First-principles data

| Formula | Symmetry | Case | Functional | Remark | Result |
|---|---|---|---|---|---|
| ZnSiS<sub>3</sub> | R3m | nanosheet, 1 layer | optB88-vdW | - | cleavage energy E<sub>cl</sub> 0.5 J m-2 |
| HfTi<sub>3</sub>CN<sub>3</sub> | P4mm | - | PBEsol | without LO-TO splitting | highest phonon wavenumber at q = 0 (without LO–TO splitting) 639 cm-1 |
| orthorhombic ruthenium diboride | - | - | r2SCAN | - | E<sub>f</sub> -0.3 eV/atom |
| ordered ZnTe<sub>0.75</sub>S<sub>0.25</sub> | P-43m | - | PBEsol | - | volume 26 Å3/atom |
| PtCaSi | P2<sub>1</sub>3 | - | r2SCAN | - | calculated E<sub>g</sub> 0.0 eV |
| ZnCsCl<sub>3</sub> | Pm-3m | - | PBEsol | doubtful | harmonic mean of the directional hole effective masses 1.211 mₑ |
| alpha-ThSi2-type LaSi2 | I41/amd | - | r2SCAN | doubtful; without LO-TO splitting | highest phonon wavenumber at q = 0 (without LO–TO splitting) 417 cm-1 |
| TiBeSi | Pnma | - | r2SCAN | - | volume 12 Å3/atom |
| Li2Sr2Te3 | R-3m | - | PBE | - | ρ 4.29 g/cm3; energy relative to competing phases 2 meV atom⁻¹; energy of cohesion 3.40 eV/atom |
| ScBi | Fm-3m | on the lattice of ScSb | PBE | - | DOS near E<sub>F</sub> (about ±0.2 eV) 0.193 states/eV per atom; Fermi velocity averaged over the Fermi surface 6.598 10⁵ m/s; G<sub>H</sub> 36.38 GPa; VRH Young's modulus 94.72 GPa; elastic stiffness constant C<sub>11</sub> 184.3 GPa; elastic stiffness constant C<sub>12</sub> 27.22 GPa |
| alpha-titanium | P6<sub>3</sub>/mmc | +1.6% biaxial strain in the (0001) plane, other dimensions held | MEAM (force field) | - | lowest Γ-point phonon frequency excluding acoustic modes (imaginary reported as negative) 169.9 cm-1 |
| rhombohedral Co<sub>7</sub>La<sub>2</sub> | - | - | PBE | - | E<sub>f</sub> 0.0 eV/atom |